Compound & Symmetry & Case & experiment & Method & Remark & Result \\
\hline
germanium diselenide (GeSe₂) & P3₁21, trigonal & - & GeSe2 (amorphous): optical gap = 2.24 eV (298 K, approximate) & MS2 & - & calculated bandgap 1.51 eV \\
(010) Y₄C₇ surface & P2₁/c, monoclinic & top layer half a plane of Y, then C & - & r2SCAN meta-GGA & - & work function φ 2.80 eV \\
fergusonite lutetium tantalate & C2/c, monoclinic & Ta interstitial, at the allowed chemical potentials that minimize its formation energy & - & r2SCAN with HSE06 band edges & - & energy of formation for net charge +5 with the electron chemical potential at the VBM -12.69 eV; energy of formation for net charge +4 with the electron chemical potential at the VBM -9.24 eV; energy of formation for net charge +3 with the electron chemical potential at the VBM -6.32 eV; energy of formation for net charge +2 with the electron chemical potential at the VBM -2.79 eV; energy of formation for net charge 0 with the electron chemical potential at the VBM 5.11 eV \\
LiCrGe2O6 & C2/c & - & - & r2SCAN+U & - & G-modulus 59 GPa; modulus of elasticity in tension 151 GPa \\
Pt₃Ge₂(100) on Co₂MnSi(111) & - & - & - & r2SCAN+rVV10 & - & minimum atom–atom distance between film and substrate 2.52 Å \\
(001) LaNiRuB₂ surface & I-4m2, tetragonal & top layer half a plane of La, then B & - & r2SCAN meta-GGA & - & Δz of surface La (positive away from the slab center) -0.35 Å \\
Zr₂AuAl₂ & C2/m, monoclinic & Au-site Pd, dopant: Pd, 16.7% & - & r2SCAN+SOC & - & average DOS within approximately ±0.4 eV of the Fermi level 0.587 states/eV per atom \\
Ta2WRu & Fm-3m & - & - & r2SCAN meta-GGA & - & ⟨ε_2^inter⟩ (λ = 800–2500 nm) 40.2; average 700–1350 nm optical absorption per particle volume for a small spherical nanoparticle in water 2.5 μm² per μm³; average 400–700 nm optical absorption per particle volume for a small spherical nanoparticle in water 8.1 μm² per μm³ \\
Sc₂ZnGe₂ & P4/mbm, tetragonal & - & - & r2SCAN meta-GGA & - & absolute value of the nuclear quadrupole coupling constant of zinc 3.06 MHz; Zn NQR frequency ν_NQR (highest line) 0.918 MHz; EFG V_zz (Ge) -10.6 ×10²¹ V/m²; asymmetry parameter of the electric field gradient at Ge 0.34; absolute value of the nuclear quadrupole coupling constant of germanium 50.4 MHz; Ge NQR frequency ν_NQR (highest line) 8.31 MHz \\
Ba2Si3O8 & P21/c & Cl on O's site, site 4e at 0.23 0.23 0.48 & - & DD-RSH-CAM & - & (+/-) charge transition level above the VBM 6.60 eV; (+/-) charge transition level below the CBM 2.15 eV \\
ReTcAlB2 & Cmcm & spin-orbit: if heavy & - & the bands' velocities (r2SCAN, with PBEsol's spin-orbit correction) & - & ħω_p (r2SCAN, incl. any SOC correction) 3.99 eV \\
LaMgCu2 & Pmmn & - & - & r2SCAN meta-GGA & - & mean atomic volume 20.8 Å³/atom \\
Y₂Cu₂In & P4/mbm, tetragonal & - & - & r2SCAN meta-GGA & - & width of the energy window where the principal components of Re ε differ in sign 0.00 eV; C*_ab 6; lightness index L* 73; a* (redness/greenness) 6; yellowness (b*) 0.0; smallest principal value of ħω_p 3.35 eV \\
cesium hexafluoroplatinate(IV) (Cs₂PtF₆) & P-3m1, trigonal & - & - & r2SCAN meta-GGA & - & avg. Bader vol. (Cs) 32.9 Å3; avg. Bader vol. (Pt) 12.2 Å3; avg. Bader vol. (F) 15.1 Å3 \\
La₃RhAg & Cmcm, orthorhombic & - & - & r2SCAN meta-GGA & - & width of the hyperbolic region 0.00 eV; mean interband ε″ (800–2500 nm) 41 \\
BaF₂(110) on BaBiO₃(111) & - & - & - & r2SCAN+rVV10 & - & W_sep 0.694 J/m²; minimum atom–atom distance between film and substrate 2.54 Å; interface dipole potential -1.89 eV \\
(010) CoPt₃Ni₂ surface & Cmmm, orthorhombic & thickness t = 5.7 Å & - & DFT (PBEsol) & - & surface energy per unit area 2.57 J/m² \\
ZnAl5 & Cm & - & - & r2SCAN meta-GGA & - & EFG V_zz (Zn) 0.83 ×10²¹ V/m²; asymmetry parameter of the electric field gradient at Zn 0.84; absolute value of the nuclear quadrupole coupling constant of zinc 2.44 MHz; Zn NQR frequency ν_NQR (highest line) 0.663 MHz \\
Fm-3m SrO(100) on R-3m Sr3P2O8(01-12) & - & - & - & r2SCAN+rVV10 & - & W_sep 0.703 J/m²; minimum atom–atom distance between film and substrate 2.43 Å; interface dipole potential -0.280 eV \\
CoIr₅ & Cmmm, orthorhombic & - & - & r2SCAN meta-GGA & - & total magnetic moment per atom 0.00 μ_B/atom \\
grumiplucite (Bi₂HgS₄) & - & conduction-band electrons & - & HSE06+SOC & - & Seebeck coefficient at 900 K and a carrier concentration of 1e+18 cm⁻³ -548 μV K⁻¹; Seebeck coefficient at 900 K and a carrier concentration of 1e+19 cm⁻³ -353 μV K⁻¹; Seebeck coefficient at 900 K and a carrier concentration of 1e+20 cm⁻³ -178 μV K⁻¹; Seebeck coefficient at 900 K and a carrier concentration of 1e+21 cm⁻³ -46 μV K⁻¹ \\
Ta2Ir & I4/mmm & - & - & HSE06 hybrid DFT & - & lowest zone-center optical phonon frequency (negative if imaginary) 106.8 cm^-1 \\
niobium oxytriiodide (NbOI₃) & C2, monoclinic & - & - & r2SCAN and r2SCAN+rVV10 & signs depend on the cell's orientation & electronic contribution to the Pockels coefficient r22 -3.61 pm/V; electronic contribution to the Pockels coefficient r32 -1.49 pm/V; electronic contribution to the Pockels coefficient r12 -1.49 pm/V; electronic contribution to the Pockels coefficient r43 -1.64 pm/V; electronic contribution to the Pockels coefficient r61 -1.63 pm/V; electronic contribution to the Pockels coefficient r52 0.00 pm/V \\
SrYAu2Ge2 & P-3m1 & - & - & r2SCAN meta-GGA & - & Fermi-level density of states g(E_F) in the presence of SOC 0.74 per eV per atom \\